Calculated properties

strained cells' stresses (r²SCAN) run on RbLaS4 (P4/nbm), temperature: 900, bands: hse06, carriers: holes, doping: 19 finished: P-wave modulus M as provided to AMSET = 65 GPa
r2SCAN run on SrCa3Ni8 (R3m) finished: DOS at the Fermi level = 0.78 per eV per atom
r2SCAN run on BaHfN2 (P4/nmm, No. 129) finished: clamped-ion dielectric permittivity ε(∞) = 6.49, vibrational part of the static dielectric constant = 21.2, refractive index (RI) = 2.55, Δn = 0.026, reflectance in the transparent region below the gap = 0.190, electronic contribution to the polarizability = 11.1 Å³ per formula unit
r²SCAN+rVV10 run on film of LuPd (110) [Pm-3m] on As2Se3 (010) [P21/c] finished: minimum interfacial distance = 2.40 angstrom, interface dipole potential step ΔV = -1.24 eV
r2SCAN run on Ba2Pd2Pt (Immm, No. 71) finished: unscreened intraband plasma energy = 1.71 eV, lowest bare plasma energy over all polarisations = 1.43 eV, energy of the lowest plasmon mode = 22.81 eV, solar absorptance α_s (opaque) = 52 %, T_lum (film thickness 10 nm) = 34 %, bandwidth of hyperbolic dispersion = 0.00 eV
r2SCAN run on Sc2IrGa3 (P63/mmc, No. 194) finished: unsigned quadrupole coupling constant (QCC) of Ga = 27.9 MHz, highest-frequency Ga NQR line = 14.0 MHz
HISS run on Ru2Ga3 (I4/mmm, No. 139), ε_[100] = +1.5%, uniaxial finished: V/N = 13.6 A^3/atom
PET-OMAD-S (machine-learned potential) run on ordered TiIn0.5Ga0.5 (P4/mmm, No. 123) finished: V/N = 16.8 A^3/atom
r2SCAN run on BaLaI5 (C2/c, No. 15) (remark: without LO-TO splitting) finished: highest Γ-point phonon frequency = 137 1/cm
r²SCAN with HSE06 band edges run on chalcopyrite BeSiAs2 (I-42d), interstitial Be, in the growth that favours it most finished: defect formation energy at the valence band maximum (q = +2) = 1.28 eV, defect formation energy at the valence band maximum (q = +1) = 1.96 eV, defect formation energy at the valence band maximum (q = 0) = 3.10 eV, defect formation energy at the valence band maximum (q = -1) = 5.07 eV, defect formation energy at the valence band maximum (q = -2) = 7.28 eV
r2SCAN run on BiPdSbO6 (P312, No. 149), calculated at 600 K finished: cubic-to-harmonic force ratio in percent at classical thermal displacements = 20, four-phonon percentage of the total scattering rate of heat-carrying phonons = 13, 100 × κ_C/(κ_P + κ_C) = 11
r2SCAN run on Ca6Mg2O (Fm-3m, No. 225) finished: oxygen 2p occupation number per atom = 5.5, O 2p-band center vs. E_F (occupied states) = -5.14 eV
AMSET without the carriers' screening of phonons (r²SCAN's bands fitted to HSE06's, with spin-orbit coupling) run on ordered Bi2Te1.5S1.5 (R3m, No. 160) finished: POP share of the total hole scattering rate at 600 K (pure crystal) = 93 %, ratio of the maximum p-type power factor along the best axis to the worst-axis power factor at the same carrier concentration (AMSET, 600 K) = 82.3, doping-optimised p-type AMSET power factor along the most favourable axis at 600 K = 3.1 μW/(cm K²), σ (p = 10¹⁹ cm⁻³, 600 K, AMSET) = 50 S/cm, hole drift mobility μ computed using AMSET at a carrier density of 10¹⁹ cm⁻³ and 600 K = 11 cm² V⁻¹ s⁻¹
HSE06 run on ordered Hf0.5Ti0.5O2 (P21212, No. 18) finished: theoretical smallest direct gap = 4.34 eV, theoretical E_gap with SO coupling = 4.34 eV, theoretical min. direct gap (incl. SOC) = 4.34 eV [lab value: Hf0.5Ti0.5O2 (orthorhombic, Pbcn): optical gap 3.42 eV (film, annealed, indirect allowed transition, XPS Hf:Ti 0.38:0.62, optical absorption)]
r2SCAN run on BeSiP2 (I-42d, No. 122) finished: formation energy per atom = -0.45 eV atom⁻¹
PBEsol run on DyB2C2 (P4/mbm, No. 127) finished: shear modulus = 137 GPa, Young's modulus = 332 GPa
HSE06 run on Cs2SnVBr6 (Fm-3m, No. 225) finished: largest absolute integrated magnetization in any V atomic sphere = 2.60 Bohr magnetons
r²SCAN+rVV10 shifted to the HSE06 gap run on GdSiTe3 (R-3, No. 148) finished: refractive index extrapolated to infinite wavelength = 2.90, clamped-ion dielectric permittivity ε(∞) = 8.41, index of refraction n for 589 nm light = 3.47, Δn (long-wavelength limit) = 0.310, birefringence at a wavelength of 589 nm = 0.583, lowest photon energy with direct absorption coefficient α_dir ≥ 1 μm⁻¹ = 1.73 eV
r²SCAN+U run on NiAlAtO6 (P42nm, No. 102) finished: separation of the two highest valence bands in the VBM spin channel = 0.00 eV
r²SCAN+rVV10 run on PuCCl (C2/m, No. 12) finished: formation energy per atom = -1.34 eV atom⁻¹
r2SCAN run on CsSi (I41/acd, No. 142) finished: average Bader charge of Cs = 0.70 e, average Bader charge of Si = -0.70 e
r²SCAN+rVV10 run on Cs2Li2TiS4 (P42/mcm, No. 132) finished: hole effective mass m_h* in the (001) plane = 1.6 m_e, effective hole mass along the crystallographic c axis = 1.3 m_e
r2SCAN run on BaCa2LaPt (P4/mmm) finished: barium 5p occupation number per atom = 6.0, Ba 5p-band center vs. E_F (occupied states) = -14.56 eV, lanthanum 5d occupation number per atom = 2.6, La 5d-band center vs. E_F (occupied states) = -1.54 eV, lanthanum 4f occupation number per atom = 0.2, La 4f-band center vs. E_F (occupied states) = -2.31 eV
HSE06 run on glassy O66.67Zr33.33, substitutional Rh on the Zr site (RhZr), mean of the individual site values (remark: this method missed its lab check; a learned potential made the glass) finished: vertical trap level above the valence band edge for q = +1 → 0 = 2.63 eV, unrelaxed charge transition level, energy below E_CBM, +1 → 0 in the +1 geometry = 2.58 eV, vertical trap level above the valence band edge for q = 0 → +1 = 0.34 eV, unrelaxed charge transition level, energy below E_CBM, 0 → +1 in the 0 geometry = 4.85 eV, vertical trap level above the valence band edge for q = 0 → -1 = 2.87 eV, unrelaxed charge transition level, energy below E_CBM, 0 → -1 in the 0 geometry = 2.33 eV